Simulation summary

[PBE0] sinoite (disilicon dinitride oxide), V_{O}–H_{i} center (remark: the atom fills the vacancy): complex binding energy (V_{O}⁰ + H_{i}⁺ → (V_{O}-H_{i})⁺, positive = bound) = 0.82 eV
[HSE06] corundum (aluminum oxide), C_{Al}–Y_{Al} center (remark: C_Al–Y_Al(-5) can rearrange into a lower defect; C_Al–Y_Al(-5) has rearranged away from the named sites; the host may rearrange around C_Al–Y_Al(-5); C_Al–Y_Al(-5) may not be converged; the host may rearrange around C_Al(-3)): complex binding energy (C_{Al}³⁻ + Y_{Al}⁰ + 2 e⁻ → (C_{Al}-Y_{Al})⁵⁻, positive = bound) = 3.92 eV
[PBE0] monoclinic HfO2 (P21/c), Mg on Hf's site next to interstitial F (remark: Mg_Hf–F_i can rearrange into a lower defect; F_i can rearrange into a lower defect): complex binding energy (Mg_{Hf}²⁻ + F_{i}⁻ → (Mg_{Hf}-F_{i})³⁻, positive = bound) = -0.05 eV
[HSE06] bixbyite In2O3 (Ia-3), interstitial F next to interstitial H (remark: F_i can rearrange into a lower defect): complex binding energy (Fermi energy at mid-gap, positive = bound) = 0.88 eV, complex binding energy (Fermi energy at the conduction band edge, positive = bound) = 0.88 eV, complex binding energy (neutral defects, positive = bound) = 2.49 eV
[r2SCAN] 4H-silicon carbide (P63mc), As_{Si}–C_{i} center: complex binding energy (As_{Si}⁺ + C_{i}²⁺ → (As_{Si}-C_{i})³⁺, positive = bound) = -1.43 eV, complex binding energy (As_{Si}⁺ + C_{i}⁺ → (As_{Si}-C_{i})²⁺, positive = bound) = -0.69 eV, complex binding energy (As_{Si}⁺ + C_{i}⁰ → (As_{Si}-C_{i})⁺, positive = bound) = -0.05 eV, complex binding energy (As_{Si}⁺ + C_{i}⁻ → (As_{Si}-C_{i})⁰, positive = bound) = 0.67 eV, complex binding energy (As_{Si}⁺ + C_{i}²⁻ → (As_{Si}-C_{i})⁻, positive = bound) = 1.28 eV
[HSE06] cuprite copper(I) oxide, N_{O}–V_{O} center: complex binding energy (Fermi energy at the valence band edge, positive = bound) = -0.01 eV, complex binding energy (Fermi energy at mid-gap, positive = bound) = 0.12 eV, complex binding energy (Fermi energy at the conduction band edge, positive = bound) = 0.12 eV, complex binding energy (neutral defects, positive = bound) = 0.03 eV
[HSE06] α-quartz SiO2 (P3221), Zr on Si's site next to a vacancy of O: complex binding energy (Zr_{Si}⁰ + V_{O}⁰ → (Zr_{Si}-V_{O})⁰, positive = bound) = 0.06 eV, complex binding energy (Zr_{Si}⁻ + V_{O}⁰ → (Zr_{Si}-V_{O})⁻, positive = bound) = 0.80 eV
[HSE06] hexagonal lanthana (P-3m1), Ge_{La}–Y_{La} center: complex binding energy (Fermi level at the host's own trapped hole's level, positive = bound) = 0.04 eV, complex binding energy (Fermi energy at mid-gap, positive = bound) = 0.18 eV, complex binding energy (neutral defects, positive = bound) = 0.09 eV
[HSE06] beta-silicon nitride (P63/m), V_{Si}–O_{i} center (remark: the host may rearrange around v_Si–O_i(-6); v_Si–O_i(-6) may not be converged; v_Si–O_i can rearrange into a lower defect; v_Si(-4) may not be converged; v_Si can rearrange into a lower defect; the host may rearrange around O_i(-2)): complex binding energy (Fermi energy at the conduction band edge, positive = bound) = -1.89 eV
[HSE06] tetragonal germania, Si_{Ge}–V_{Ge} center (remark: Si_Ge–v_Ge(-4) may not be converged; Si_Ge–v_Ge can rearrange into a lower defect; v_Ge(-4) may not be converged; v_Ge can rearrange into a lower defect): complex binding energy (Fermi energy at the conduction band edge, positive = bound) = 0.22 eV
[r2SCAN] rutile SnO2 (P42/mnm), F on O's site next to a vacancy of Sn (remark: the host may rearrange around F_O–v_Sn(+1); F_O–v_Sn can rearrange into a lower defect; v_Sn(0) can rearrange into a lower defect; the host may rearrange around v_Sn(0); v_Sn can rearrange into a lower defect): complex binding energy (F_{O}⁺ + V_{Sn}⁰ → (F_{O}-V_{Sn})⁺, positive = bound) = 1.49 eV
[HSE06] cubic gallium arsenide, As_{Ga}–V_{Ga} center (remark: As_Ga–v_Ga can rearrange into a lower defect; v_Ga can rearrange into a lower defect): complex binding energy (As_{Ga}²⁺ + V_{Ga}²⁻ → (As_{Ga}-V_{Ga})⁰, positive = bound) = 1.38 eV, complex binding energy (As_{Ga}⁺ + V_{Ga}²⁻ → (As_{Ga}-V_{Ga})⁻, positive = bound) = 1.59 eV, complex binding energy (As_{Ga}⁺ + V_{Ga}³⁻ → (As_{Ga}-V_{Ga})²⁻, positive = bound) = 1.02 eV